{"formula": "Ruddlesden-Popper Sr₂TiO₄", "case": "Ti-site vacancy", "xc": "r²SCAN with HSE06 band edges", "(2+/3+) level relative to the valence band maximum [eV]": 0.71, "(2+/3+) level's depth below the conduction band minimum [eV]": 2.81, "(+/2+) level relative to the valence band maximum [eV]": 0.85, "(+/2+) level's depth below the conduction band minimum [eV]": 2.67, "(0/+) level's depth below the conduction band minimum [eV]": 2.30}
{"formula": "Sr₂InTaO₆", "sg": "C2/m", "case": "Ta antisite on the In site", "xc": "r²SCAN with HSE06 band edges", "(+/2+) level relative to the valence band maximum [eV]": 4.88, "(+/2+) level's depth below the conduction band minimum [eV]": 0.84, "(0/+) level relative to the valence band maximum [eV]": 5.08, "(0/+) level's depth below the conduction band minimum [eV]": 0.65, "(-/0) level relative to the valence band maximum [eV]": 5.13, "(-/0) level's depth below the conduction band minimum [eV]": 0.59}
{"formula": "wolframite-type ScNbO₄", "sg": "P2/c", "case": "O self-interstitial", "xc": "HSE06", "(+/2+) level relative to the valence band maximum [eV]": 1.11, "(+/2+) level's depth below the conduction band minimum [eV]": 4.10, "(0/+) level relative to the valence band maximum [eV]": 1.26, "(0/+) level's depth below the conduction band minimum [eV]": 3.95, "(2-/0) level relative to the valence band maximum [eV]": 2.65, "(2-/0) level's depth below the conduction band minimum [eV]": 2.56}
{"formula": "MgSeO₃", "sg": "Pnma", "case": "S on the O site, 8d site (0.18, 0.08, 0.36)", "xc": "r²SCAN with HSE06 band edges", "remark": "further charges may be stable", "(2+/4+) level relative to the valence band maximum [eV]": 0.24, "(2+/4+) level's depth below the conduction band minimum [eV]": 5.37, "(0/2+) level relative to the valence band maximum [eV]": 1.08, "(0/2+) level's depth below the conduction band minimum [eV]": 4.53}
{"formula": "o-MgB₁₂C₂", "case": "B-site vacancy, 8h position, fractional coordinates 0, 0.09, 0.68", "xc": "HSE06", "remark": "further charges may be stable", "(2-/-) level relative to the valence band maximum [eV]": 2.43, "(2-/-) level's depth below the conduction band minimum [eV]": 0.51}
{"formula": "zinc-blende SiGe", "sg": "F-43m", "case": "As on Si's site next to a vacancy of Si, an ordered alloy", "xc": "HSE06", "remark": "As_Si–v_Si(+1) can rearrange into a lower defect; As_Si–v_Si(0) can rearrange into a lower defect", "(0/+) level relative to the valence band maximum [eV]": 0.11, "(0/+) level's depth below the conduction band minimum [eV]": 0.99}
{"formula": "KSi₂P₃", "sg": "C2/c", "case": "C on the P site, on the 8f position with (x, y, z) = (0.15, 0.32, 0.82)", "xc": "HSE06", "remark": "further charges may be stable", "(-/0) level relative to the valence band maximum [eV]": 0.69, "(-/0) level's depth below the conduction band minimum [eV]": 0.99}
{"formula": "Cs₃Al₂Sb₃", "sg": "P2₁/m", "case": "Ba on the Cs site, on the 2e position, fractional coordinates 0.96, 0.25, 0.6", "xc": "r²SCAN+rVV10 with HSE06 band edges", "remark": "further charges may be stable", "(0/+) level relative to the valence band maximum [eV]": 1.21, "(0/+) level's depth below the conduction band minimum [eV]": 0.05}
{"formula": "monoclinic ZrO₂", "sg": "P2₁/c", "case": "Ca on the Zr site neighboring C on the O site", "xc": "PBE0", "remark": "the host may rearrange around C_O–Ca_Zr(+2); the host may rearrange around C_O–Ca_Zr(+1)", "(+/2+) level relative to the valence band maximum [eV]": 3.52}
{"formula": "trigonal LiNbO₃", "case": "Y on the Nb site", "xc": "DD-RSH-CAM", "remark": "further charges may be stable", "(2+/4+) level relative to the valence band maximum [eV]": 1.90, "(2+/4+) level's depth below the conduction band minimum [eV]": 4.30, "(2-/2+) level relative to the valence band maximum [eV]": 2.20, "(2-/2+) level's depth below the conduction band minimum [eV]": 4.01}
{"formula": "InSiSe₃", "sg": "P3̄1m", "case": "H interstitial", "xc": "HSE06", "(-/+) level relative to the valence band maximum [eV]": 1.44, "(-/+) level's depth below the conduction band minimum [eV]": 0.20}
{"formula": "Ba₂SrWO₆", "sg": "R3̄", "case": "N on the O site", "xc": "HSE06", "(2+/3+) level relative to the valence band maximum [eV]": 1.00, "(2+/3+) level's depth below the conduction band minimum [eV]": 3.43, "(+/2+) level relative to the valence band maximum [eV]": 1.87, "(+/2+) level's depth below the conduction band minimum [eV]": 2.57, "(-/+) level relative to the valence band maximum [eV]": 2.14, "(-/+) level's depth below the conduction band minimum [eV]": 2.30}
{"formula": "wurtzite-derived Mg₂SbN₃", "case": "Sb-site vacancy", "xc": "r²SCAN with HSE06 band edges", "(2+/3+) level relative to the valence band maximum [eV]": 0.35, "(2+/3+) level's depth below the conduction band minimum [eV]": 2.35, "(+/2+) level relative to the valence band maximum [eV]": 0.84, "(+/2+) level's depth below the conduction band minimum [eV]": 1.87, "(-/+) level relative to the valence band maximum [eV]": 2.25, "(-/+) level's depth below the conduction band minimum [eV]": 0.45}
{"formula": "1T-HfS₂", "sg": "P3̄m1", "case": "Hf-site vacancy", "xc": "r²SCAN+rVV10 with HSE06 band edges", "(0/2+) level relative to the valence band maximum [eV]": 0.43, "(0/2+) level's depth below the conduction band minimum [eV]": 1.43, "(2-/0) level relative to the valence band maximum [eV]": 0.93, "(2-/0) level's depth below the conduction band minimum [eV]": 0.93, "(4-/2-) level relative to the valence band maximum [eV]": 1.21, "(4-/2-) level's depth below the conduction band minimum [eV]": 0.65}
{"formula": "rhombohedral Sb₂Te₃", "case": "Sb-site vacancy", "xc": "HSE06", "(-/0) level relative to the valence band maximum [eV]": 0.00, "(-/0) level's depth below the conduction band minimum [eV]": 0.45, "(2-/-) level relative to the valence band maximum [eV]": 0.00, "(2-/-) level's depth below the conduction band minimum [eV]": 0.45, "(3-/2-) level relative to the valence band maximum [eV]": 0.00, "(3-/2-) level's depth below the conduction band minimum [eV]": 0.45}
{"formula": "AlN", "case": "Mg on the Al site neighboring B on the Al site", "xc": "r²SCAN", "(0/+) level relative to the valence band maximum [eV]": -0.15, "(-/0) level relative to the valence band maximum [eV]": 0.87}
{"formula": "Cd4Te3S", "sg": "Pmm2", "case": "Te on Cd's site, site 1a at 0 0 0", "xc": "r²SCAN+rVV10 with HSE06 band edges", "(+/2+) level relative to the valence band maximum [eV]": 0.21, "(+/2+) level's depth below the conduction band minimum [eV]": 1.14, "(0/+) level relative to the valence band maximum [eV]": 0.56, "(0/+) level's depth below the conduction band minimum [eV]": 0.79, "(-/0) level relative to the valence band maximum [eV]": 1.25, "(-/0) level's depth below the conduction band minimum [eV]": 0.10}
{"formula": "ferroelectric orthorhombic HfO₂", "case": "Ta on the Hf site neighboring La on the Hf site", "xc": "PBE0", "remark": "the host may rearrange around La_Hf–Ta_Hf(+2)", "(+/2+) level relative to the valence band maximum [eV]": 0.84}
{"formula": "GaAs", "case": "As antisite on the Ga site", "xc": "r²SCAN", "(+/2+) level relative to the valence band maximum [eV]": 0.20, "(0/+) level relative to the valence band maximum [eV]": 0.60}
{"formula": "AgAuO₂", "sg": "P2₁/c", "case": "Ag self-interstitial", "xc": "r²SCAN with HSE06 band edges", "(0/+) level relative to the valence band maximum [eV]": 1.73, "(0/+) level's depth below the conduction band minimum [eV]": 0.08}
{"formula": "HfZrO₄", "sg": "Cmmm", "case": "La on the Zr site", "xc": "DD-RSH-CAM", "remark": "further charges may be stable", "(0/+) level relative to the valence band maximum [eV]": 0.92, "(0/+) level's depth below the conduction band minimum [eV]": 5.52, "(-/0) level relative to the valence band maximum [eV]": 1.32, "(-/0) level's depth below the conduction band minimum [eV]": 5.13}
{"formula": "Mg2SnGeN4", "sg": "Pmn21", "case": "Mg vacancy", "xc": "DD-RSH-CAM", "(3+/4+) level relative to the valence band maximum [eV]": 0.51, "(3+/4+) level's depth below the conduction band minimum [eV]": 2.78}
{"formula": "4H-ZnS", "sg": "P63mc", "case": "P on S's site, site 2a at 0 0 0.19", "experiment": "ZnS (phase not stated): defect level above the valence band = 550 meV (for P, acceptor)", "xc": "HSE06", "(0/+) level relative to the valence band maximum [eV]": 0.55, "(0/+) level's depth below the conduction band minimum [eV]": 2.85, "(-/0) level relative to the valence band maximum [eV]": 0.83, "(-/0) level's depth below the conduction band minimum [eV]": 2.57}
{"formula": "monoclinic Ga₂O₃", "case": "Ti on the Ga site neighboring S on the O site", "xc": "PBE0", "remark": "S_O–Ti_Ga(+5) may not be converged", "(3+/5+) level relative to the valence band maximum [eV]": 1.35}